Computed values

compound; space group; method; result
diamond-cubic Ge; Fd-3m; rSCAN; "cell volume V 184.1 Å³; number of atoms in the cell 8"
cubic CaSc2O4 (calcium scandium oxide); Fd-3m; r2SCAN; "cell volume V (56 atoms) 745.4 Å³; volume per atom 13.31 Å³"
orthorhombic Al5 As1 Ga1 P5; Pmm2; PET-OMat-S (machine-learned potential); "cell volume V 255.5 Å³; number of atoms in the cell 12; volume per atom 21.29 Å³"
Ag2Au2TeSe; Cmm2; vdW-DF3-opt1; "cell volume V (12 atoms) 298.2 Å³; volume per atom 24.85 Å³"
orthorhombic Hg1 Se1 Te1 Zn1; Pmn21; Stillinger-Weber (force field); "cell volume V 222.4 Å³; number of formula units Z 2"
triclinic B1 F6 Rh1; P-1; r2SCAN+rVV10; "cell volume V 177.1 Å³; number of formula units Z 2"
cubic Hf6ScGaN (hafnium scandium gallium nitride); F-43m; r2SCAN; "cell volume V 692.1 Å³; number of formula units Z 4; volume per atom 19.23 Å³"
orthorhombic intermetallic La2ZnAg7; Amm2; r2SCAN; "cell volume V 446.9 Å³; number of formula units Z 2"
orthorhombic Al2 As1 In1 P2; Imm2; r2SCAN+SOC; "cell volume V 275.0 Å³; number of formula units Z 2; volume per atom 22.91 Å³"
trigonal C4 Pb1 Si3; P3m1; GFN1-xTB (tight binding); "cell volume V 100.9 Å³; number of atoms in the cell 8"
ZrSnO4; Pc; PBE; "cell volume V 146.3 Å³; number of atoms in the cell 12; volume per atom 12.19 Å³"
orthorhombic Pb2Ta2O7 (lead tantalum oxide); Cmc21; HSE06; "cell volume V (Z = 4) 626.6 Å³; volume per atom 14.24 Å³"
monoclinic Cu2 Pb4 S2 Se3; C2/m; r2SCAN; "cell volume V 558.6 Å³; number of formula units Z 2; volume per atom 25.39 Å³"
ScMgAg4; C2/m; r2SCAN; cell volume V (12 atoms) 218.5 Å³
rhombohedral B2 N1 P1; R3m; PBE; cell volume V (hexagonal axes, 12 atoms) 106.4 Å³
orthorhombic Ge1 Mn2 Se4; Pnma; r2SCAN; "cell volume V 657.2 Å³; number of atoms in the cell 28; volume per atom 23.47 Å³"
trigonal I1 In1 Se1; P3m1; r2SCAN+D3(BJ); "cell volume V 93.74 Å³; number of formula units Z 1"
rhombohedral AcPaO4 (actinium protactinium oxide); R-3m; r2SCAN; "cell volume V (hexagonal axes) 268.2 Å³; number of formula units Z 3"
cubic intermetallic MgNbZnNi; F-43m; LDA; "cell volume V 228.8 Å³; number of atoms in the cell 16"
face-centered cubic Pt; -; r2SCAN+rVV10; "cell volume V 60.87 Å³; number of atoms in the cell 4"
triclinic NaAuI6 (sodium gold iodide); P-1; r2SCAN+rVV10; cell volume V (8 atoms) 323.8 Å³
orthorhombic Na1 O3 Te1 Tl1; Iba2; r2SCAN+rVV10; "cell volume V (Z = 8) 832.3 Å³; volume per atom 17.34 Å³"
monoclinic Cl1 Sb1 Se1; P21/m; PET-OMAD-S+D3(BJ) (machine-learned potential); "cell volume V 155.4 Å³; number of formula units Z 2"
hexagonal V2MnSb3 (vanadium manganese antimonide); P63/mmc; r2SCAN; "cell volume V 253.1 Å³; number of atoms in the cell 12"